| Crystal | Space group | Method | Remark | Result |
|---|---|---|---|---|
| CuMnZn | Imma | PBE | - | net moment 0.00 μB/formula unit |
| ScCrTe3 | Fddd | r2SCAN | - | magnetic moment 3.0 μB/formula unit |
| URhGa5 | P4/mmm | r2SCAN | - | total magnetic moment 0.00 μB per formula unit |
| Ge₈Ni₈Y₃ | C2/m | r2SCAN | - | net magnetic moment per formula unit 0.00 μB |
| SrCuF6 | R-3m | r2SCAN | - | magnetic moment 1.00 μB/formula unit |
| CsF₃ | R-3m | r2SCANh | - | total magnetic moment 0.00 μB/formula unit |
| Fe₃V | I4/mmm | r2SCAN | doubtful; another spin order may be lower | total spin moment per formula unit 5.90 μB |
| Cu2Co2In3Sn | Pmm2 | PBEsol | another spin order may be lower | total spin moment 1.95 μB per formula unit |
| CrIrPt | I4mm | r2SCAN | - | magnetic moment per formula unit 0.00 μB |
| MnPtSe4 | C2/m | rev-vdW-DF2 | other calculations of this phase find no net moment | total spin moment per formula unit 2.69 μB |
| Sr3SnO | P63/mmc | HSE06 | - | magnetic moment 0.00 μB per formula unit |
| Fe₃Zn | Fm-3m | r2SCAN | - | magnetic moment per formula unit 7.9 μB |